First-principles data

## iridium nickel silicide IrNiSi in F-43m
PBE results
unit cell volume (12 atoms): 171.2 Å³

## aluminum oxide Al2O3 in R-3m
r2SCAN results
cell volume V (hexagonal axes): 162.8 Å³
number of formula units Z: 3

## RbLi(N3)2 in I4/mcm
r2SCAN results
conventional cell volume: 538.6 Å³
number of atoms in the cell: 32

## ScSb3S6 in C2/m
r²SCAN+rVV10 results
cell volume V: 954.4 Å³
number of formula units Z: 4
volume per atom: 23.86 Å³